MgZnO2 (space group R3m) by LDA → conventional cell volume (hexagonal axes) 138.5 Å³, number of atoms in the cell 12
half-Heusler TiPtGe by PET-OMat-S (machine-learned potential) → cell volume (12 atoms) 214.8 Å³